{"compound": "Cu10Fe2Sb4S13", "space_group": "I-42m, #121", "method": "DFT-r2SCAN", "cell volume (Z = 2) [Å³]": 1105, "volume per atom [Å³]": 19.06}
{"compound": "Ca2Ni3O8", "space_group": "C2/m", "method": "r2SCAN+U", "unit-cell volume (26 atoms) [Å³]": 287.0, "volume per atom [Å³]": 11.04}
{"compound": "GeSi11", "space_group": "P3m1", "method": "GFN1-xTB (tight binding)", "conventional cell volume (12 atoms) [Å³]": 266.3, "volume per atom [Å³]": 22.19}
{"compound": "ordered AgMg0.5Zn0.5H3", "space_group": "Fm-3m, #225", "method": "DFT-PBEsol", "volume of the conventional unit cell [Å³]": 392.4, "number of atoms in the cell": 40, "volume per atom [Å³]": 9.809}
{"compound": "GeSi2C3", "space_group": "P3m1, #156", "method": "DFT-PBEsol", "cell volume [Å³]": 67.64, "number of formula units Z": 1, "volume per atom [Å³]": 11.27}
{"compound": "YInGa4Al2N8", "space_group": "Cm, #8", "method": "DFT-PBEsol", "unit cell volume (Z = 2) [Å³]": 394.2}
{"compound": "ordered NaTa0.5Nb0.5O3", "space_group": "R3, #146", "method": "MACE-MPA-0 (machine-learned potential)", "unit cell volume (hexagonal axes, 30 atoms) [Å³]": 372.2}
{"compound": "HgSe3", "space_group": "C2, #5", "method": "r2SCAN+rVV10", "volume of the unit cell [Å³]": 422.2, "number of atoms in the cell": 16, "volume per atom [Å³]": 26.39}
{"compound": "LiFe3O5", "space_group": "Cc, #9", "method": "DFT-PBE", "volume of the conventional unit cell [Å³]": 461.5, "number of formula units Z": 4}
{"compound": "SrCuAuGe2", "space_group": "I-4m2, #119", "method": "DFT-r2SCAN", "unit cell volume [Å³]": 199.8, "number of atoms in the cell": 10}
{"compound": "In2S2Te", "space_group": "Immm", "method": "DFT-PBEsol", "unit cell volume [Å³]": 268.1, "number of formula units Z": 2}
{"compound": "ScBAs2", "space_group": "P3m1, #156", "method": "DFT-PBEsol", "unit cell volume (4 atoms) [Å³]": 71.40}
{"compound": "Sr4Li3AgAs4", "space_group": "Imm2, #44", "method": "DFT-PBEsol", "unit cell volume [Å³]": 558.8, "number of formula units Z": 2}
{"compound": "hexagonal RbMgF3", "space_group": "P63/mmc, #194", "method": "r2SCAN+rVV10", "cell volume V [Å³]": 410.4, "number of atoms in the cell": 30}
{"compound": "BeSiN2", "space_group": "Pmc21, #26", "method": "DFT-PBE", "unit cell volume [Å³]": 67.60, "number of atoms in the cell": 8, "volume per atom [Å³]": 8.450}
{"compound": "Cd2MnS3", "space_group": "P63mc, #186", "method": "DFT-HSE06", "remark": "not the ground state", "cell volume [Å³]": 294.7, "number of atoms in the cell": 12}